Simulation summary

Compound & Space group & Case & Method & Remark & Result \\
\hline
AgZn2Al & Pmm2 & - & G0W0 from r2SCAN & - & G0W0 quasiparticle lifetime of electrons 2 eV above the Fermi level 13.9 fs; G0W0 electron inelastic mean free path at 2 eV 19.7 nm; G0W0 electron inelastic mean free path at 5 eV 3.9 nm; quasihole lifetime at 2 eV from one-shot GW 14.5 fs; inelastic scattering length of holes at 2 eV in the G0W0 approximation 16.9 nm \\
Ge3Sb4O12 & I-43d & at 600 K & r2SCAN meta-GGA & - & frequency ω at which the normalized cumulative κL of 100 nm grains reaches 50% 37 1/cm; frequency ω at which the normalized cumulative κL of 100 nm grains reaches 90% 139 1/cm \\
GeAs2S4 & R-3m & - & Meep, on r2SCAN with the gap of HSE06 & - & wire grid polarizer contrast ratio at 193 nm 9.8 dB; optical transmission through the wire-grid polarizer (WGP) at 193 nm 25 % \\
TiNb6In & Pm-3 & - & SOGGA11 & without LO-TO splitting & top zone-centre optical mode 209 1/cm \\
Eu2CN2Cl2 & C2/m & (100) surface, 4.7 Å film & r2SCAN meta-GGA & - & surface electron affinity 1.66 eV \\
BaAgF5 & P-1 & conduction-band electrons & HSE06 + spin-orbit coupling & The electrons are so heavy that they may hop rather than move in bands, which the calculation assumes & 900 K Seebeck coefficient when doped to 1e+18 carriers per cubic centimeter -839 μV/K; 900 K Seebeck coefficient when doped to 1e+19 carriers per cubic centimeter -641 μV/K; 900 K Seebeck coefficient when doped to 1e+20 carriers per cubic centimeter -442 μV/K; 900 K Seebeck coefficient when doped to 1e+21 carriers per cubic centimeter -241 μV/K \\
TlMgBr2Cl & P4/mmm & - & r2SCAN shifted to the HSE06 gap + spin-orbit coupling & - & static refractive index n(0) 2.00; ε_inf 4.01; n(589 nm) 2.07; long-wavelength refractive-index anisotropy 0.012; birefringence at a wavelength of 589 nm 0.017; V-number 21 \\
NbFePt3 & C2/c & - & r2SCAN meta-GGA & - & mean atoms-in-molecules (AIM) basin volume for Nb 12.1 Å³; mean atoms-in-molecules (AIM) basin volume for Fe 10.7 Å³; mean atoms-in-molecules (AIM) basin volume for Pt 17.7 Å³ \\
Ag3(PF6)F2 & C222 & - & r2SCAN+rVV10 & - & pressure coefficient of the band gap dE_g/dP -171 meV/GPa; calculated dE_g/d ln V 2.67 eV; calculated volume deformation potential of the minimum direct band gap 2.67 eV; bulk modulus 15.7 GPa \\
(100)-oriented BaSr2GaO4F surface & I4/mcm & outermost layer Sr, subsurface 2 O, from the bulk band edges & HSE06 hybrid DFT & - & surface electron affinity -0.54 eV \\
CaCuMg6O8 & P4/mmm & - & r2SCAN+U & - & distance between the nearest magnesium and oxygen atoms 1.99 Å; distance between the nearest copper and oxygen atoms 2.09 Å; distance between the nearest calcium and oxygen atoms 2.17 Å \\
CsKCuCl4 & P21/m & - & r2SCAN+U+rVV10 & - & mean Bader effective charge QB of Cs 0.88 e; mean Bader effective charge QB of K 0.86 e; mean Bader effective charge QB of Cu 0.95 e; mean Bader effective charge QB of Cl -0.67 e \\
Mg2FeRuGe2 & Ibam & - & r2SCAN meta-GGA & - & n(Ge 4p) per atom summed over filled states 3.6; mean energy of the filled germanium 4p states measured from the Fermi level -3.37 eV \\
SrGa2O4 & C2 & - & r2SCAN+D3(BJ) & - & mean high-frequency relative permittivity 3.171; static refractive index n(0) averaged over directions 1.781 \\
LuWN3 & Pnma & - & r2SCAN meta-GGA & - & formation enthalpy -1.13 eV atom⁻¹ \\
Au5Sn–α-Ga2O3 (0001) interface & - & - & r2SCAN meta-GGA & - & interface energy E_int 0.66 J m⁻² \\